Simulation summary

1. Zn2(SO3)(SO4) (space group No. 2): DFT-r2SCAN E above hull 99 meV/atom, atomization energy per atom 4.05 eV atom⁻¹, D_calc 3.73 g/cm³
2. Mo3Ga(110) (Pm-3n)/BaSnO3(110) (Pm-3m): r2SCAN+rVV10 (remark: this method failed a lab check: work of separation) interface separation energy 3.13 J m-2
3. NdMg2(100) (Fd-3m)/AlInAs2(100) (P-4m2) [zincblende (110)]: r2SCAN+rVV10 shortest nearest-neighbor distance across the interface 2.66 Å, potential step due to the interface dipole -1.37 eV
4. LaNiB3O7 (space group No. 67): r2SCAN+U vibrational Helmholtz energy A_vib at 50 K 105 meV/atom, vibrational Helmholtz energy A_vib at 100 K 104 meV/atom, vibrational Helmholtz energy A_vib at 200 K 100 meV/atom, vibrational Helmholtz energy A_vib at 298 K 90 meV/atom, vibrational Helmholtz energy A_vib at 600 K 32 meV/atom, vibrational Helmholtz energy A_vib at 1000 K -94 meV/atom